Formula; Space group; Method; Remark; net magnetisation [μB per formula unit]
Sc2Pt2Sn; #127; DFT (r2SCAN); -; 0.00
SrMnBr4; Cccm; r2SCAN+U+rVV10; -; 0.00
BaZnTh2N4; #166; r2SCAN+rVV10; -; 0.81
Ag2CoSiTe4; I-42m; r2SCAN-L; another spin order may be lower; 2.98
SmOF; R-3m; DFT (r2SCAN); 4f moments left out; 0.00
FeAlTiO5; #36; r2SCAN+U; -; 0.00
Ba3VF10; #63; PBE+U; another spin order may be lower; 0.99
cubic Laves phase LaIr2; -; DFT (PBE); -; 0.00